Simulation summary

Task: estimate the DFT-r2SCAN result for Li₂O₂ (P6̄2m, no. 189) (remark: signs depend on the cell's orientation).
Answer: frequency-doubling coefficient d11 -0.39 pm/V

Task: estimate the r2SCAN with HSE06 band edges result for F on O's site in Mg2TiO4 (P4122) (site 8d at 0.03 0.26 0.75) (remark: further charges may be stable).
Answer: ε(+/0) − Ev 3.93 eV and donor ionization energy (+/0) 1.30 eV

Q: What does DFT-PBEsol give for Ag₂Co₃Cu₂ (Cm, no. 8) (P = 5 GPa)?
A: The average volume per atom is 12.2 Å³ per atom.

Task: estimate the r2SCAN+SOC result for the (100) CuHfPt₂ surface (I4/mmm, no. 139) (4.0 Å thin film) (remark: doubtful: it includes the strain energy of another functional's geometry).
Answer: surface energy σ 2.28 J m⁻²

Q: What does DFT-r2SCAN give for MgCu2-type Fe₂Zr?
A: The reflectance dip wavelength is 400 nm and the dip reflectance is 48 %.

Q: What does DFT-HSE06 give for Ga2Al5As5Bi2 (R3m) (remark: doubtful: it includes the strain energy of another functional's geometry)?
A: The formation energy from the elements is -0.39 eV/atom.

Task: estimate the r2SCAN+rVV10 result for a film of Bi₂GeTe₄(0001) (R3̄m) on InP(111)A (F4̄3m), fit 2.
Answer: interface separation energy 0.390 J m⁻², minimum distance across the interface d_min 3.19 Å and interface dipole -0.382 eV

Q: What does DFT-HSE06 give for PbSiO4 (Cmmm) (on the lattice of SnSiO4)?
A: The calculated Eg (direct) is 2.809 eV.

Q: What does DFT-r2SCAN give for Se₅Sn₇Te₂ (R3̄m, no. 166) (applied [112̄0]–[0001] shear of +6.75%)?
A: The softest optical mode frequency at q = 0 (negative if unstable) is -68.65 1/cm.

Task: estimate the RPBE result for Ba₂CuO₆Te (C2/m, no. 12) (remark: it relaxed far from the starting structure).
Answer: formation energy from the elements -1.60 eV/atom

Task: estimate the DFT-r2SCAN result for NaS₈V₅ (Cm, no. 8).
Answer: effective hole mass parallel to b 1.6 m_e, hole effective mass at 12° from [101̄] 2.5 m_e and hole effective mass at 28° from [101] 3.0 m_e

Q: What does r2SCAN+rVV10 give for S₂Sn (R3̄m, no. 166)?
A: The maximum phonon frequency is 362 1/cm, the mean vibrational frequency is 213 1/cm, the Debye characteristic temperature from the first moment of the phonon spectrum is 408 K, the largest phonon band gap is 11 1/cm, the zero-point energy is 39.5 meV/atom and the cv at 298 K is 0.370 kJ/(kg K).